[AM05] Ru2BaC2 (I4/mmm): cell volume (Z = 2) = 160.5 Å³
[GGA-PBEsol] PbHgTe2 (P63mc): cell volume = 318.2 Å³, number of atoms in the cell = 8
[r2SCAN meta-GGA] Ir3TcNp2P4 (P-4m2): cell volume (Z = 1) = 164.3 Å³, volume per atom = 16.43 Å³
[r2SCAN+rVV10] InPb3 (Pm-3m): cell volume = 117.5 Å³, number of atoms in the cell = 4